First-principles data

1. ordered GaP$_{0.6}$As$_{0.4}$ (space group R3m): GFN1-xTB (tight binding) cell volume V (hexagonal axes) 691.5 Å³, number of atoms in the cell 30, volume per atom 23.05 Å³
2. MnAg$_2$AuS$_4$ (space group I$\bar{4}$2m): PBEsol cell volume V 327.0 Å³, number of formula units Z 2
3. rhombohedral UCdO$_4$: PBEsol+D3(BJ) cell volume V (hexagonal axes) 219.5 Å³, number of atoms in the cell 18
4. VCo$_4$Be$_3$ (space group P4/mmm): r2SCAN cell volume V (Z = 1) 74.00 Å³
5. ScBC (space group P$\bar{6}$m2): r2SCAN cell volume V (3 atoms) 26.82 Å³
6. LaThTe$_6$ (space group Amm2): r2SCAN cell volume V (Z = 2) 527.0 Å³
7. Pd2Ni2GeSi3 (space group Pm): PBE cell volume V (8 atoms) 112.8 Å³, volume per atom 14.10 Å³
8. CsCl-type RuSi (space group Pm-3m): PBEsol cell volume V (2 atoms) 24.63 Å³
9. CsHf$_2$N$_3$ (space group P$\bar{3}$m1): r2SCAN cell volume V (6 atoms) 91.56 Å³
10. YScAu$_2$Si$_2$ (space group P3m1): mBEEF cell volume V 113.1 Å³, number of atoms in the cell 6
11. MgVO$_2$ (space group R$\bar{3}$m): r2SCAN cell volume V (hexagonal axes) 114.4 Å³, number of formula units Z 3, volume per atom 9.530 Å³
12. Cr$_8$PaSn$_7$GeAs$_7$O$_{48}$ (space group Cmm2): r²SCAN+U cell volume V 1511 Å³, number of atoms in the cell 144, volume per atom 10.49 Å³
13. CdMoTeO$_6$ (space group P$\bar{4}$2$_1$m): r²SCAN+D4 cell volume V 252.0 Å³, number of formula units Z 2, volume per atom 14.00 Å³
14. LaPd$_5$Sn$_2$ (space group I4/mmm): GAM cell volume V 308.4 Å³, number of formula units Z 2
15. KLi$_2$MnS$_4$ (space group I$\bar{4}$2m): PBE cell volume V 357.8 Å³, number of atoms in the cell 16
16. Mg$_2$Zn$_3$S$_4$Se (space group R3m): PBEsol cell volume V (hexagonal axes) 635.3 Å³, number of atoms in the cell 30
17. Sc$_2$Rh$_5$GaB$_2$ (space group P4/mbm): r2SCAN cell volume V 262.2 Å³, number of formula units Z 2
18. Fe$_2$IrAl$_3$ (space group P4/mmm): PBEsol cell volume V 72.75 Å³, number of formula units Z 1
19. CsLiSn$_2$ (space group P6$_3$/mmc): r²SCAN+rVV10 cell volume V 2380 Å³, number of formula units Z 16
20. Rb3KN4F2 (space group Cm): r2SCAN cell volume V (20 atoms) 413.8 Å³, volume per atom 20.69 Å³
21. Mg$_4$NiO$_5$ (space group C2/c): r2SCAN cell volume V 1514 Å³, number of atoms in the cell 160
22. MgCdW$_2$O$_6$ (space group R3): PBE cell volume V (hexagonal axes) 352.4 Å³, number of formula units Z 3
23. CuMoO$_4$ (space group C2/c): r²SCAN+U cell volume V 325.9 Å³, number of formula units Z 4
24. Ca$_2$PdCuP$_2$ (space group P$\bar{6}$m2): HISS cell volume V 115.5 Å³, number of atoms in the cell 6, volume per atom 19.25 Å³